formula  symmetry  case  theory  remark  surface energy per unit area [J m-2]
MgNiO3  Pnma  (001) surface, 4.9 Å film  HSE06  doubtful: it includes the strain energy of another functional's geometry  1.40
(12-32)-oriented RuBa4O6 surface  R-3c, #167  -  r²SCAN  -  0.79
(001)-oriented Co2Ge surface  P4/nmm, #129  thickness t = 11.7 Å  SevenNet-l3i5 (machine-learned potential)  -  1.21
PrAu2In  Fm-3m  (100) surface, ending in half a plane of Au over PrIn  r²SCAN  -  1.09
(001)-oriented ZnAgIrLa2 surface  P2_1/m, #11  LaAgZn termination above Ir  r²SCAN  -  0.70
(101)-oriented T2-phase NbNaO3 surface  -  -  r²SCAN  -  0.97
(101)-oriented CuLi3Te2 surface  P-4m2, #115  -  r2SCAN+rVV10  -  0.33
(10-2)-oriented ZnTlCsSiTe4 surface  C2/c, #15  -  r²SCAN  -  0.15
(11-20)-oriented Ti2ZrHfN4 surface  R-3m, #166  thickness t = 4.7 Å  GGA-PBEsol  -  3.03
Zr2CoGa  P21/m  (110) surface, 9.1 Å film  HSE06  doubtful: it includes the strain energy of another functional's geometry  2.09
(102)-oriented chalcopyrite GaCuS2 surface  -  GaCuS2 termination above GaCuS2  r²SCAN  -  0.62
BeGaAsTe  P3m1  (01-12) surface  r2SCAN+rVV10  may be polar  0.95
(101)-oriented Mo2ZnO4 surface  Fd-3m, #227  -  r2SCAN+U  -  1.64
(100)-oriented Ru2V5 surface  C2/m, #12  thickness t = 9.3 Å  optB88-vdW  doubtful: it includes the strain energy of another functional's geometry  3.26
(110)-oriented HfAg3NaTe4 surface  P-43m, #215  -  r²SCAN  -  0.36
cubic Sr2Si  Fm-3m  (331) surface, ending in Sr over Si  r²SCAN  -  0.58